First-principles data

formula & symmetry & case & functional & remark & result \\
\hline
KGd(SO4)2 & P-1 & - & DFT (r2SCAN) & - & field gradient Vzz (K) -2.03 ×10²¹ V/m²; field gradient's asymmetry (K) 0.75; quadrupole coupling size (K) 2.96 MHz; highest NQR line (K) 1.61 MHz; field gradient Vzz (Gd) 5.59 ×10²¹ V/m²; field gradient's asymmetry (Gd) 0.38 \\
La2Ir3ZnGe4 & P-4m2 & - & DFT (r2SCAN) & - & quadrupole coupling size (Zn) 0.307 MHz; highest NQR line (Zn) 0.092 MHz \\
double perovskite NaLa2RuO6 & - & La-site Sr, sublattice concentration 1/8 & hybrid DFT (HSE06) & not the ground state & theoretical gap between filled and empty levels 1.053 eV; net spin moment of the cell 11 μB; largest spin moment on one atom 1.828 μB \\
Na6BeS4 & P63mc & - & DFT (r2SCAN) & without LO-TO splitting & top optical phonon 458 cm-1 \\
C10H13NO4 & P-1 & - & r2SCAN+rVV10 shifted to the HSE06 gap & - & refractive index at long wavelengths 1.68; electronic permittivity 2.82; refractive index at 589 nm 1.71; birefringence at long wavelengths 0.264; birefringence at 589 nm 0.298; Abbe number 30 \\
Hf4Sb3AsBi4 & I4mm & - & revTPSS & doubtful: it includes the strain energy of another functional's geometry & energy of mixing from HfAsBi and HfSbBi in the P4/nmm structure 20.29 meV/atom \\
lanthanum disilicate & P1 & O-site N, 1a site at (0.56, 0.63, 0.11) & r2SCAN with HSE06 band edges & - & zero phonon line (electron capture at charge 0) 4.07 eV; relaxation energy (electron capture at charge 0) 1.36 eV; mean phonon energy (electron capture at charge 0) 75 meV; lower bound on the Huang Rhys factor (electron capture at charge 0) 18.1; emission peak if radiative (electron capture at charge 0) 2.71 eV \\
CsSr2Cr2F11 & I4/mmm & - & hybrid DFT (HSE06) & - & theoretical least direct gap 5.98 eV \\
Ti2Nb8Te3Se13 & P3m1 & double counting: fixed, kelvin: 600 & PBEsol+DMFT at 600 K with a fixed double counting, paramagnetic & - & paramagnet's gap by DMFT 0.0 eV; mass enhancement by DMFT 2.00; electronic heat capacity coefficient γ by DMFT, per formula unit 41.6 mJ/(mol K²); paramagnet's largest lasting local moment along one axis by DMFT 0.90 μB; largest instantaneous local moment along one axis by DMFT 1.72 μB \\
CaYCu2O4 & I4/mmm & - & DFT (r2SCAN) & - & width of the clear window above the lowest plasmon 0.24 eV; width of the hyperbolic range of photon energy 1.12 eV; chroma C* 9; lightness L* 42; redness a* -8; yellowness b* -2 \\
CrFe2Ni5 & I4/mmm & - & LDA (VWN) & doubtful & density of states within about 0.2 eV of the Fermi level 0.986 states/eV per atom; spin polarisation near the Fermi level -59.12 %; largest spin moment on one atom 2.410 μB \\
TiSi2O6 & P-31m & - & DFT (r2SCAN) & - & theoretical band gap 2.58 eV \\
La2Bi2O7 & Fd-3m & - & DFT (r2SCAN) & - & nearest neighbours (Bi–O) 2.22 Å; nearest neighbours (La–O) 2.42 Å \\
Er3FeSi3 & C2/m & - & DFT (r2SCAN) & - & mean Bader basin volume (Er) 16.6 Å³; mean Bader basin volume (Fe) 15.5 Å³; mean Bader basin volume (Si) 23.3 Å³ \\
ScRhCu2 & I4/mmm & - & DFT (r2SCAN) & - & interband ε2 (3 eV) 25; interband ε2 (5 eV) 9.0 \\
AgCuCdCl4 & Imma & - & r2SCAN shifted to the HSE06 gap & - & theoretical onset above band gap 0.91 eV; onset of direct absorption at 10 per μm 4.40 eV; direct absorption at 589 nm 0.00 per μm; efficiency of an ideal solar cell 0.5 μm thick by direct absorption 6.8 % \\
magnesium heptaboride & Imma & Mg-site Ba (12-fold site), sublattice concentration 1/4 & hybrid DFT (HSE06) & doubtful: the k-points may have missed a band edge, or a crossing of bands & theoretical gap between filled and empty levels 0.194 eV \\
ordered In0.5Ga0.5Sn & P4/mmm & - & DFT (r2SCAN) & - & plasma frequency 9.74 eV; rms Fermi velocity 14.0 ×10⁵ m/s; resistivity times mean free path 7.64 ×10⁻¹⁶ Ω m²; lowest plasma frequency 9.20 eV; highest plasma frequency 10.00 eV; resistivity times mean free path along best axis 7.37 ×10⁻¹⁶ Ω m² \\
glassy HfO2-ZrO2-Nb2O5 (molar ratio 74.1:20.1:5.8) & - & - & r2SCAN+rVV10 & a learned potential made the glass & harmonic heat capacity (500 K) 0.366 J/(g K); harmonic heat capacity (600 K) 0.379 J/(g K) \\
Pb3CdSe3Te & R3m & neutral Pb-on-Te antisite defect, simulation box of 32 atoms & TPSS & doubtful: the moment doesn't fit the electron count, so bands are partly filled on this k-mesh & theoretical gap between filled and empty levels 0.000 eV \\
W3MoSe2Te6 & P3m1 & neutral interstitial He, relative to the pure elements, supercell of 36 atoms & PET-OMat-S (machine-learned potential) & doubtful: it includes the strain energy of another functional's geometry & defect formation energy 37.80 eV \\
Sc4Ni2RhAu & R-3m & - & DFT (r2SCAN) & - & resistivity times mean free path along worst axis 10.1 ×10⁻¹⁶ Ω m² \\
ordered In0.5Al0.5S & C2 & - & DFT (r2SCAN) & doubtful: this method may have relaxed the cell to another structure than the given one & hole mass (harmonic mean over directions) 1.089 m_e \\
HfTi4Mn & C2/m & - & DFT (PBEsol) & - & lowest optical phonon at the zone centre (negative if imaginary) 110.8 cm⁻¹ \\